TiMo3 in Pm-3n | EAM (force field) | conventional cell volume: 130.8 Å³ | number of atoms in the cell: 8
MgZn2Se2S in Cmc21 | r2SCAN+rVV10 | conventional cell volume (24 atoms): 540.2 Å³